Calculated properties

formula & space group & system & method & result \\
\hline
YZr2Cu9 & R-3m & neutral Zr-on-Cu antisite (site 1 of 3), 36-atom cell, from the pure elements & PET-OMAD-S (machine-learned potential) & E_f 0.46 eV \\
SnY6Si2Te3 & C2/m & - & r2SCAN+rVV10 & bulk modulus 63 GPa \\
Rb3TlTh2Se6 & C2/m & - & r2SCAN+rVV10 & per-atom electron population of the occupied Th(5f) states 0.6; occupied Th 5f band center relative to the valence band maximum -1.56 eV; per-atom electron population of the occupied Se(4p) states 4.7; occupied Se 4p band center relative to the valence band maximum -1.99 eV \\
SnGaAsO6 & P-31c & - & r2SCAN & mean Bader charge on gallium atoms 2.04 e; mean Bader charge on tin atoms 2.65 e; mean Bader charge on arsenic atoms 2.92 e; mean Bader charge on oxygen atoms -1.27 e \\
SnMn3Cs4Br12 & Im-3m & - & r2SCAN+U+rVV10 & calculated electronic band gap 2.68 eV \\
GaMnCrV & F-43m & - & r2SCAN & second-order elastic constant C11 231 GPa; second-order elastic constant C12 81.3 GPa; second-order elastic constant C44 129 GPa \\
ReTlNaCl6 & P-31c & - & r2SCAN+rVV10 & magnitude of C_Q(Cl) 30.1 MHz; highest NQR transition frequency for Cl 15.1 MHz \\
Ba7ScB6O18 & R-3 & - & r2SCAN & second-order elastic constant C15 1.7 GPa \\